Computed values

compound  space group  method  result
NiTi₂O₂(PO₄)₂  P2₁/c  r2SCAN+U  mean phonon frequency (Ni) 222 cm-1; mean phonon frequency (Ti) 340 cm-1; mean phonon frequency (P) 650 cm-1; mean phonon frequency (O) 505 cm-1
CuMnGeS4  Imma  DFT-r2SCAN  mean phonon frequency (Cu) 130 cm-1; mean phonon frequency (Mn) 201 cm-1; mean phonon frequency (Ge) 155 cm-1; mean phonon frequency (S) 244 cm-1
TaNiB₂  Pnma  DFT-r2SCAN  mean phonon frequency (Ta) 152 cm-1; mean phonon frequency (Ni) 248 cm-1; mean phonon frequency (B) 600 cm-1
SrGa₂S₄ (strontium thiogallate)  Fddd  DFT-r2SCAN  mean phonon frequency (Sr) 103 cm-1; mean phonon frequency (Ga) 184 cm-1; mean phonon frequency (S) 249 cm-1
CuScZrSe₄  Imma  DFT-r2SCAN  mean phonon frequency (Cu) 121 cm-1; mean phonon frequency (Sc) 200 cm-1; mean phonon frequency (Zr) 143 cm-1; mean phonon frequency (Se) 148 cm-1
MgSi₂B₁₂  Pnma  DFT-r2SCAN  mean phonon frequency (Mg) 262 cm-1; mean phonon frequency (Si) 409 cm-1; mean phonon frequency (B) 691 cm-1
C₁₂H₆MnN₂O₄  C2/c  r2SCAN+rVV10  mean phonon frequency (Mn) 181 cm-1; mean phonon frequency (C) 895 cm-1; mean phonon frequency (O) 490 cm-1; mean phonon frequency (N) 723 cm-1; mean phonon frequency (H) 1669 cm-1
Sr(SCN)₂ (strontium thiocyanate)  C2/c  DFT-r2SCAN  mean phonon frequency (Sr) 112 cm-1; mean phonon frequency (C) 757 cm-1; mean phonon frequency (N) 550 cm-1; mean phonon frequency (S) 230 cm-1
Th2Pd2In  P4/mbm  DFT-r2SCAN  mean phonon frequency (Th) 82 cm-1; mean phonon frequency (Pd) 100 cm-1; mean phonon frequency (In) 93 cm-1
La₃AuGeSe₇  P6₃  r2SCAN+rVV10  mean phonon frequency (La) 104 cm-1; mean phonon frequency (Au) 76 cm-1; mean phonon frequency (Ge) 203 cm-1; mean phonon frequency (Se) 141 cm-1
Na₂SnO₃ (sodium stannate)  C2/c  DFT-r2SCAN  mean phonon frequency (Na) 219 cm-1; mean phonon frequency (Sn) 209 cm-1; mean phonon frequency (O) 424 cm-1
rock-salt lanthanum arsenide  -  r2SCAN+rVV10  mean phonon frequency 124 cm-1; Debye temperature of the mean phonon frequency 238 K; widest phonon gap 0 cm-1; zero point energy 23.1 meV/atom; isochoric specific heat at 298 K 0.226 J/(g K)
Fe₃B₇O₁₄  Cc  r2SCAN+U  mean phonon frequency (Fe) 214 cm-1; mean phonon frequency (B) 875 cm-1; mean phonon frequency (O) 595 cm-1
Ni3TeO8  P2  r2SCAN+U  mean phonon frequency 393 cm-1; Debye temperature of the mean phonon frequency 754 K; widest phonon gap 10 cm-1; zero point energy 73.0 meV/atom; isochoric specific heat at 298 K 0.509 J/(g K)
CaMg6VO8  P4/mmm  r2SCAN+U  mean phonon frequency (Ca) 327 cm-1; mean phonon frequency (Mg) 318 cm-1; mean phonon frequency (V) 268 cm-1; mean phonon frequency (O) 421 cm-1
Y₄RhAl  F-43m  DFT-r2SCAN  mean phonon frequency (Y) 122 cm-1; mean phonon frequency (Rh) 108 cm-1; mean phonon frequency (Al) 192 cm-1